First-principles data

crystal; symmetry; case; method; remark; result
Sc5HfPt6 intermetallic; Immm, #71; -; DFT (r2SCAN); -; "R(450 nm) 13 %; R(550 nm) 51 %; R(633 nm) 61 %; R(650 nm) 62 %"
calcium nickel iridium germanide Ca2NiIr3Ge4; P-4m2, #115; -; DFT (r2SCAN); -; "mean Bader effective charge Q_B of Ca 1.44 e; mean Bader effective charge Q_B of Ni -0.11 e; mean Bader effective charge Q_B of Ir -1.24 e; mean Bader effective charge Q_B of Ge 0.24 e"
MgSeTe (Te content 68.75%)/MgTe heterojunction (substrate: MgSe0.3125Te0.6875(001)); -; -; HSE06 with spin–orbit coupling; -; "conduction band offset ΔE_c (positive if lower in MgSe0.3125Te0.6875) 0.364 eV; valence band offset ΔE_v (positive if lower in MgTe) -0.151 eV; calculated band gap of MgSe0.3125Te0.6875 2.81 eV; calculated band gap of MgTe 3.02 eV"
IrNi5 intermetallic; Cmmm, #65; -1.5% (010) biaxial strain; DFT (PBEsol); -; lowest optical phonon frequency at Γ (imaginary shown as negative) 154.2 cm⁻¹
PbCu2CdSeS3; Cm; -; hybrid DFT (HSE06); -; calculated band gap 0.00 eV
cadmium zinc selenide Cd3ZnSe4; P-43m, #215; Vac_{Cd} center; r2SCAN+rVV10 with HSE06 band edges; further charges may be stable; "ZPL energy for electron capture by the -1 charge state 0.77 eV; reorganization energy for electron capture by the q = -1 defect 0.49 eV; mean energy of the phonons coupled to electron capture by a center of charge -1 14 meV; lower-bound estimate of the Huang–Rhys parameter S for electron trapping in charge state -1 35.6; classical activation energy for non-radiative electron capture by a centre of charge -1 0.04 eV"
bismuth sulfide BiS2; C2/m, #12; -; HSE06 with spin–orbit coupling; -; "intrinsic S at 600 K 129 μV K⁻¹; intrinsic S at 900 K 132 μV K⁻¹"
MgBaTe2O7; Ama2, #40; -; r2SCAN+rVV10; -; magnetization M 0.00 μ_B/atom